First-principles data

yttrium nitrate [No. 14]
functional: DFT (r2SCAN)
total spin moment per formula unit: 0.00 μB

TiSnO4 [Cmmm]
functional: r2SCAN+U
total spin moment per formula unit: 0.00 μB

Mg3Mn2O6 [No. 167]
functional: PBE+U
remark: another spin order may be lower
total spin moment per formula unit: 2.00 μB

CaMg4Au2 [No. 136]
functional: DFT (r2SCAN)
total spin moment per formula unit: 0.00 μB

FeCo2Ir2 [No. 166]
functional: DFT (r2SCAN)
remark: the magnetic order is undecided
total spin moment per formula unit: 7.79 μB

Li2MnTi2S6 [No. 12]
functional: DFT (r2SCAN)
total spin moment per formula unit: 5.00 μB

Fe3AlSi [No. 221]
functional: DFT (r2SCAN)
remark: another spin order may be lower
total spin moment per formula unit: 5.85 μB

Ru2Co8Ni [No. 12]
functional: DFT (PBEsol)
remark: another spin order may be lower
total spin moment per formula unit: 10.71 μB

LaEu2Al6Ge6 [No. 162]
functional: DFT (PBEsol)
remark: another spin order may be lower
total spin moment per formula unit: 13.92 μB

Os3Si [P4/mmm]
functional: DFT (r2SCAN)
total spin moment per formula unit: 0.00 μB

NdReB2 [No. 62]
functional: DFT (PBE)
remark: 4f moments left out
total spin moment per formula unit: 0.00 μB

Y3CoAl3 [No. 12]
functional: DFT (r2SCAN)
total spin moment per formula unit: 0.00 μB

tI32-BaGe3
functional: r2SCAN+rVV10
total spin moment per formula unit: 0.00 μB

Ag2CuPSe4 [No. 121]
functional: r2SCAN+rVV10
total spin moment per formula unit: 0.00 μB

Y2RhH2 [No. 139]
functional: DFT (PBEsol)
total spin moment per formula unit: 0.00 μB

RuPd3Co2 [No. 156]
functional: DFT (PBEsol)
remark: another spin order may be lower
total spin moment per formula unit: 3.61 μB